Task: estimate the RPA+ on r2SCAN's orbitals result for Ca migration by the interstitial mechanism in SiC (3C, charge +2) (remark: this method missed its lab check).
Answer: migration barrier (in all three dimensions) 1.26 eV

Task: estimate the hybrid DFT (HSE06) result for the V_F–V_Ca complex in CaF₂ (Fm3̄m, no. 225).
Answer: transition level above valence band (0/-1) 1.48 eV, transition level below conduction band (0/-1) 7.97 eV, transition level above valence band (-1/-2) 8.96 eV and transition level below conduction band (-1/-2) 0.49 eV

Q: What does DFT (r2SCAN) give for Sn₂Rh₂Ba₂N (C2/m, no. 12)?
A: The field gradient Vzz (Ba) is 5.45 ×10²¹ V/m², the field gradient's asymmetry (Ba) is 0.87, the quadrupole coupling size (Ba) is 31.1 MHz, the highest NQR line (Ba) is 17.4 MHz, the field gradient Vzz (Rh) is 1.56 ×10²¹ V/m² and the field gradient's asymmetry (Rh) is 0.55.

Task: estimate the r2SCAN+rVV10 result for Sb₄Te₂Se (R3̄m, no. 166).
Answer: bulk modulus 33 GPa

Q: What does DFT (r2SCAN) give for RuVTi (P3m1, no. 156)?
A: The volume is 14.2 Å³ per atom.

Task: estimate the DFT (r2SCAN) result for AgNi₂MnN (P4/mmm, no. 123).
Answer: plasma frequency 2.20 eV, rms Fermi velocity 2.61 ×10⁵ m/s, resistivity times mean free path 30.2 ×10⁻¹⁶ Ω m², lowest plasma frequency 2.01 eV, highest plasma frequency 2.29 eV and resistivity times mean free path along best axis 27.4 ×10⁻¹⁶ Ω m²

Task: estimate the DFT (r2SCAN) result for AgPd₆W (P4/mmm, no. 123).
Answer: width of hyperbolic range 0.00 eV and mean interband ε2 from 800 to 2500 nm 48

Q: What does LAK give for K₃RbSi₄ (P4̄3n, no. 218)?
A: The density is 2.05 g/cm³ and the energy above competing phases is -1 meV/atom.